Calculated properties

MACE-MPA-0 (machine-learned potential) run on AgInTe2 [P3m1, trigonal] finished: unit cell volume = 140.8 Å³, number of formula units Z = 1
DFT-LDA run on KSeO2Br [P21/m, monoclinic] finished: unit cell volume (Z = 2) = 217.3 Å³, volume per atom = 21.73 Å³
r2SCAN meta-GGA run on double perovskite Ba2MgWO6 [Fm-3m, cubic] finished: unit cell volume = 534.3 Å³, number of formula units Z = 4
r2SCAN+rVV10 run on K2SbF5 [Cmcm, orthorhombic] finished: cell volume V (32 atoms) = 519.4 Å³
r2SCAN+U run on LaMnRhO4 [P-1, triclinic] finished: unit-cell volume (70 atoms) = 836.5 Å³, volume per atom = 11.95 Å³
r2SCAN+D4 run on GeTe2 [P-3m1, trigonal] finished: unit cell volume = 81.57 Å³, number of atoms in the cell = 3
PBE0 run on scheelite-type LiGdF4 finished: unit cell volume (24 atoms) = 300.7 Å³, volume per atom = 12.53 Å³
HSE06 hybrid DFT run on ScAl3N4 [P-43m, cubic] finished: conventional cell volume = 90.89 Å³, number of atoms in the cell = 8
PET-OMAD-S (machine-learned potential) run on TaReSi4 [P-1, triclinic] finished: unit cell volume = 81.33 Å³, number of atoms in the cell = 6
DFT (PBE) run on γ-ZrH [P42/mmc] finished: unit cell volume = 52.44 Å³, number of formula units Z = 2
r2SCAN+rVV10 run on Ag3TeI [Cc] finished: volume of the conventional unit cell (20 atoms) = 527.2 Å³
PBE+D3(BJ) run on LiF [Fm-3m] finished: conventional cell volume = 64.43 Å³, number of formula units Z = 4, volume per atom = 8.054 Å³